First-principles data

Q: What does r2SCAN+rVV10 give for tetragonal Cs2ZnGeTe4 (I-42m)?
A: The nearest neighbours (Ge–Te) is 2.62 Å, the nearest neighbours (Zn–Te) is 2.70 Å and the nearest neighbours (Cs–Cs) is 3.58 Å.

Q: What does DFT (r2SCAN) give for Zr6IrIn2 (P-62m)?
A: The colour CIELAB (L*) is 76, the colour CIELAB (a*) is 2, the colour CIELAB (b*) is 0.00 and the colour CIELAB (C*) is 2.

Task: estimate the r2SCAN+rVV10 with HSE06 band edges result for Fm-3m RbBr(110) on Cm AlGa3N4(010) [wurtzite (11-20)].
Answer: valence offset (film less substrate) -1.53 eV and conduction offset (film less substrate) 0.0982 eV

Q: What does DFT (r2SCAN) give for cubic lithium palladium boride (Li2Pd3B) (P4_332)?
A: The electrons per atom (filled shells, Pd 4d) is 9.3, the band centre from the Fermi level (filled shells, Pd 4d) is -3.13 eV, the electrons per atom (filled shells, B 2p) is 2.5 and the band centre from the Fermi level (filled shells, B 2p) is -4.07 eV.

Q: What does DFT (r2SCAN) give for monoclinic Fr2SrP2O7 (C2/c)?
A: The field gradient Vzz (P) is 6.72 ×10²¹ V/m² and the field gradient's asymmetry (P) is 0.04.

Task: estimate the r2SCAN + spin-orbit coupling result for AgCuZnSiTe4 (I-4) (remark: The undoped crystal's own electrons and holes change the coefficient by 10 μV/K or more up to 10¹⁹ per cm³ at 600 K and up to 10¹⁹ at 900 K, and the second set's often at heavier doping and lower temperature too. Those values, of which some even have their sign reversed, hang on the gap, and on giving electrons and holes the same relaxation time. r2SCAN usually makes a gap too narrow. HSE06 gives these bands a gap of 0.79 eV).
Answer: undoped conductivity over relaxation time (300 K) 0.0018 ×10¹⁸ per Ω m s, undoped conductivity over relaxation time (600 K) 0.14 ×10¹⁸ per Ω m s and undoped conductivity over relaxation time (900 K) 0.82 ×10¹⁸ per Ω m s

Task: estimate the DFT (r2SCAN) result for orthorhombic calcium palladium germanide (Ca3Pd2Ge7) (Cmmm).
Answer: energy of formation -0.48 eV per atom

Task: estimate the r2SCAN + spin-orbit coupling result for conduction electrons in hexagonal YMgTl intermetallic (P-62m) (remark: The undoped crystal's own electrons and holes change the coefficient by 10 μV/K or more up to 10²⁰ per cm³ at 300 K, up to 10²¹ at 600 K and up to 10²¹ at 900 K, and the second set's often at heavier doping and lower temperature too. Those values hang on the overlap, and on giving electrons and holes the same relaxation time. r2SCAN can close a real gap. HSE06 gives these bands no gap).
Answer: Seebeck coefficient at 300 K (doping 1e+18 per cm³) -27 μV/K, Seebeck coefficient at 300 K (doping 1e+19 per cm³) -28 μV/K, Seebeck coefficient at 300 K (doping 1e+20 per cm³) -31 μV/K and Seebeck coefficient at 300 K (doping 1e+21 per cm³) -37 μV/K

Task: estimate the HSE06 + spin-orbit coupling result for p-type carriers in fluorite thorium oxide.
Answer: Seebeck coefficient at 900 K (doping 1e+18 per cm³) 889 μV/K, Seebeck coefficient at 900 K (doping 1e+19 per cm³) 690 μV/K, Seebeck coefficient at 900 K (doping 1e+20 per cm³) 492 μV/K and Seebeck coefficient at 900 K (doping 1e+21 per cm³) 295 μV/K

Q: What does DFT (r2SCAN) give for rhombohedral calcium titanium oxide (CaTiO3) (R-3c)?
A: The energy above hull is 14 meV/atom, the cohesive energy is 6.49 eV/atom and the density is 4.03 g/cm³.
In experiments on CaTiO3 (Pnma), the density is 3.98 g/cm³ (298 K).

Q: What does DFT (r2SCAN) give for triclinic CaB4O6F2 (P-1) (temp. 300 K)?
A: The median speed (heat carriers along the best direction) is 2.3 km/s.

Q: What does r2SCAN+rVV10 give for a neutral tellurium vacancy in cubic mercury cadmium telluride (HgCd3Te4) (P-43m) (Te-rich) (remark: ends as Hg on Te's site beside a vacancy of Hg)?
A: The change of net moment is 0.0 μB.

Task: estimate the GFN1-xTB (tight binding) result for GaAl2As3 (I-4m2) (+1.2% biaxial strain in the (110) plane).
Answer: energy relative to the unstrained cell 1.584 meV/atom and mean in-plane stress, positive in tension 0.922 GPa

Q: What does r2SCAN with HSE06 band edges give for phosphorus on the selenium site in cubic bismuth cobalt selenide (BiCoSe) (P2_13)?
A: The transition level above valence band (0/-1) is 0.01 eV and the transition level below conduction band (0/-1) is 0.82 eV.

Q: What does r2SCAN+rVV10 shifted to the HSE06 gap give for triclinic C10H18CuN4O14P4 (P-1)?
A: The refractive index at 589 nm (at 29° from a) is 1.58, the refractive index at 589 nm (at 14° from c) is 1.68 and the refractive index at 589 nm (at 28° from b) is 1.71.

Task: estimate the SOGGA result for triclinic C8H10N2O6 (P1) ([100] axis strained uniaxially by +1.2%).
Answer: mean electron mass 5.26 electron masses

Task: estimate the GLLB-SC result for BaSrHgP2 (Cmc21).
Answer: mean electron mass 0.21 electron masses

Q: What does r2SCAN+rVV10 give for a NdSb(100)/ThP(100) stack?
A: The work of separation is 0.99 J/m², the shortest distance across is 3.18 Å and the contact potential is 1.13 eV.

Task: estimate the DFT (r2SCAN) result for orthorhombic Mg3Ir4Ga4 intermetallic (Immm).
Answer: volume 16.0 Å³ per atom

Q: What does DFT (r2SCAN) give for NaCuSe (Cmcm) (at 2 GPa)?
A: The static permittivity is 9.7.

Q: What does hybrid DFT (HSE06) give for monoclinic SrBe6ON4 (C2/c)?
A: The theoretical band gap is 4.51 eV.

Q: What does DFT (r2SCAN) give for half-Heusler NbCoSb (F-43m)?
A: The mean Bader basin volume (Nb) is 15.5 Å³, the mean Bader basin volume (Co) is 13.9 Å³ and the mean Bader basin volume (Sb) is 23.2 Å³.

Q: What does hybrid DFT (HSE06) give for triclinic C13H13AgN4O4S (P-1)?
A: The theoretical band gap is 3.86 eV.

Task: estimate the DFT (PBEsol) result for monoclinic AgAlSe2O8 (C2/m).
Answer: lowest optical phonon at the zone centre (negative if imaginary) 34.51 cm⁻¹, mean electronic relative permittivity 3.445 and long-wavelength refractive index (mean over directions) 1.856